First-principles data

Crystal; Functional; Valence offset (film less substrate) [eV]; Conduction offset (film less substrate) [eV]
As₂Se₃ (010)/PbZrO₃ (100) junction; r²SCAN+rVV10 with HSE06 band edges; 0.74; -0.83
CuAlS₂ (110)/La₂Zr₂O₇ (110) junction; r²SCAN+rVV10 with HSE06 band edges; 1.77; -0.64